According to RPA@r2SCAN, tetragonal CoNiP [P4/nmm] has a formation energy of -0.41 eV atom⁻¹.